DFT results

| Crystal | Space group | Method | ω_log (r2SCAN) [meV] | Defect-free London length λL with the r2SCAN functional [nm] | ξ0 (clean limit, r2SCAN) [nm] | Relative spread of the superconducting gap Δk across the Fermi surface in r2SCAN [%] | λep⟨(ħω)²⟩ with the r²SCAN functional [meV²] |
|---|---|---|---|---|---|---|---|
| lithium indium selenide LiIn3Se4 | Pm-3m, No. 221 | r2SCAN meta-GGA | 12.1 | 44 | 761 | 22 | 94 |